DFT results

HSE12s predicts that Zr3CN [Imm2] has an average volume per atom of 15.0 A^3/atom. DFT (r2SCAN) gives CuWO3F2 [P2_1/m] (T = 300 K) a size of cubic forces relative to harmonic forces in per cent for classical thermal motion of 14, a % of heat-carrying phonon scattering from 4ph processes of 15 and an off-diagonal contribution to lattice thermal conductivity in percent of 12. r2SCAN+rVV10 with HSE06 band edges gives Pnma Na2S5(110) on F-43m GaAs(110) a valence band discontinuity ΔEv (positive if higher in Na2S5) of -1.02 eV and a conduction band discontinuity ΔEc (positive if higher in Na2S5) of 0.458 eV. r2SCAN+rVV10 predicts that K2Po5 [C2/m] has a 3p-projected electron count per K site in the occupied bands of 6.0, an occupied K 3p band centre relative to EF of -14.66 eV, a 6p-projected electron count per Po site in the occupied bands of 4.3 and an occupied Po 6p band centre relative to EF of -2.44 eV. hybrid DFT (HSE06) gives CsSnSbBr6(11-20) [P312] (film 3.7 angstroms in thickness) a calculated band gap of 2.97 eV. GW (G0W0@HSE06) gives PbIn15O24 [P-1] (start: HSE06) a calculated band gap of 1.26 eV. DFT (r2SCAN) predicts that NaCl-type LiH has a total (electronic + ionic) dielectric constant of 13.4. When it is measured, the static permittivity is 12.9 (298 K, 7Li isotope). DFT (r2SCAN) gives Nb2Se3 [P2_1/m] a percentage change in lattice constant a for a volume change of 1% of 0.47, a relative change in lattice constant b (%) for a volume expansion of 1% of 0.27 and a % change in c per 1% change in cell volume of 0.34. DFT (r2SCAN) gives MnPdPtZn [I-4m2] a DOS at the Fermi level (SOC included) of 0.16 per eV per atom. DFT (r2SCAN) gives Ti5Ga2Si2 [Cmce] an intraband plasma frequency of 2.37 eV, a Fermi velocity vF (rms) of 2.20 ×10⁵ m/s, a figure of merit ρ0λ of 20.7 ×10⁻¹⁶ Ω m², a lowest plasma frequency ωp of 1.43 eV, a maximum plasma frequency of 2.82 eV and a ρλ product along the best axis of 15.0 ×10⁻¹⁶ Ω m². DFT (r2SCAN) gives TaCr4Al [F-43m] a ΔEf of 0.07 eV/atom. r2SCAN and r2SCAN+rVV10 predicts that BaAu2SnS4 [C2221] has a maximum Pockels coefficient r_max of 2.29 pm/V, a maximum n³r of 40.8 pm/V and a max. EO figure of merit n³r/εr (εr parallel to the field) of 3.42 pm/V.